Computed values

[PBEsol] cubic perovskite potassium metatantalate, -0.75% equibiaxial strain in (001): strain energy per atom = 2.522 meV atom⁻¹, direction-averaged in-plane stress σip (positive for tension) = -3.973 GPa
[GFN1-xTB (tight binding)] fcc Ir (Fm-3m), +3.6% uniaxial strain along [001], other dimensions held: strain energy per atom = 21.75 meV atom⁻¹, uniaxial stress σ (positive in tension) = 11.02 GPa
[PET-MAD-S 1.6 (machine-learned potential)] δ-titanium(II) hydride, (001) plane strained biaxially by +2%, remaining dimensions unchanged: strain energy per atom = 4.426 meV atom⁻¹, direction-averaged in-plane stress σip (positive for tension) = 4.800 GPa
[MEAM (force field)] Pt (Fm-3m), +4.5% uniaxial strain along [110]: strain energy per atom = 14.04 meV atom⁻¹, uniaxial stress σ (positive in tension) = 6.155 GPa
[r2SCAN] B3 aluminum monophosphide, +1.2% equibiaxial strain in (001): strain energy per atom = 2.487 meV atom⁻¹, direction-averaged in-plane stress σip (positive for tension) = 1.614 GPa
[vdW-DF-cx] HfPtSi (F-43m), +1.5% biaxial strain in the (111) plane, other dimensions held: strain energy per atom = 10.72 meV atom⁻¹, direction-averaged in-plane stress σip (positive for tension) = 5.940 GPa
[LDA] boron nitride (Fmm2), +1.5% equibiaxial strain in (010): strain energy per atom = 12.95 meV atom⁻¹, direction-averaged in-plane stress σip (positive for tension) = 15.87 GPa
[MACE-MPA-0 (machine-learned potential)] Fe2CoPd (Pmmm), -0.5% biaxial strain in the (010) plane: strain energy per atom = 0.257 meV atom⁻¹, direction-averaged in-plane stress σip (positive for tension) = -0.632 GPa
[PBE] ordered In₀.₅Al₀.₅P (P-4m2), uniaxial strain ∥ [100]: -1.2%: strain energy per atom = 1.106 meV atom⁻¹, uniaxial stress σ (positive in tension) = -1.254 GPa
[r2SCAN] B1 scandium(III) nitride, +0.75% equibiaxial strain in (001): strain energy per atom = 1.825 meV atom⁻¹, direction-averaged in-plane stress σip (positive for tension) = 3.356 GPa
[PET-OMAD-S (machine-learned potential)] AgBrClLi (P3m1), (10-10) plane strained biaxially by +3%, remaining dimensions unchanged: strain energy per atom = 7.124 meV atom⁻¹, direction-averaged in-plane stress σip (positive for tension) = 1.451 GPa
[PBE] ordered In₀.₅Al₀.₅N (P3m1), -3.6% equibiaxial strain in (10-10): strain energy per atom = 33.59 meV atom⁻¹, direction-averaged in-plane stress σip (positive for tension) = -11.45 GPa
[PET-OMat-S (machine-learned potential)] ordered W₀.₅Mo₀.₅S₂, nanosheet, strained +1.5% along both in-plane axes: strain energy per atom = 6.220 meV atom⁻¹, average in-plane stress (tensile positive) = 2.232 N/m
[SCAN] cubic indium monophosphide (F-43m), uniaxial strain ∥ [111]: -1%: strain energy per atom = 1.237 meV atom⁻¹, uniaxial stress σ (positive in tension) = -1.236 GPa
[PET-OMat-S (machine-learned potential)] Al₆Co₂RhRu₃ (Cm), (001) plane strained biaxially by -3.6%, remaining dimensions unchanged: strain energy per atom = 53.70 meV atom⁻¹, direction-averaged in-plane stress σip (positive for tension) = -20.34 GPa
[rigid-ion Morse (force field)] ordered Sn₀.₂₅Ge₀.₇₅O₂ (C2/m), +0.5% equibiaxial strain in (001): strain energy per atom = 0.710 meV atom⁻¹, direction-averaged in-plane stress σip (positive for tension) = 2.282 GPa
[PET-MAD-S 1.6 (machine-learned potential)] BeSO4 (I-4), -2.4% biaxial strain in the (001) plane: strain energy per atom = 2.068 meV atom⁻¹, direction-averaged in-plane stress σip (positive for tension) = -1.207 GPa
[PBEsol+D3(BJ)+U] ordered ZnS₀.₅Te₀.₅ (P-4m2), -1.5% equibiaxial strain in (001): strain energy per atom = 2.718 meV atom⁻¹, direction-averaged in-plane stress σip (positive for tension) = -1.288 GPa
[PET-OMAD-S (machine-learned potential)] diamond cubic elemental tin, +3% equibiaxial strain in (001): strain energy per atom = 9.491 meV atom⁻¹, direction-averaged in-plane stress σip (positive for tension) = 1.275 GPa
[r2SCAN] zinc blende ZnTe, -0.8% equibiaxial strain in (001): strain energy per atom = 0.742 meV atom⁻¹, direction-averaged in-plane stress σip (positive for tension) = -0.554 GPa
[PBEsol] cubic dimagnesium silicide, uniaxial strain ∥ [111]: +1.2%: strain energy per atom = 1.011 meV atom⁻¹, uniaxial stress σ (positive in tension) = 1.276 GPa
[PBEsol] ordered Mg₀.₅Zn₀.₅S (Cm), +1.2% equibiaxial strain in (001): strain energy per atom = 1.813 meV atom⁻¹, direction-averaged in-plane stress σip (positive for tension) = 1.402 GPa
[SevenNet-l3i5 (machine-learned potential)] molybdenum (Im-3m), +0.75% shear deformation between [110] and [001]: strain energy per atom = 0.045 meV atom⁻¹, τ_shear = 0.121 GPa
[PET-OMAD-S (machine-learned potential)] rhombohedral germanium(II) telluride, -1.2% equibiaxial strain in (0001): strain energy per atom = 1.699 meV atom⁻¹, direction-averaged in-plane stress σip (positive for tension) = -0.890 GPa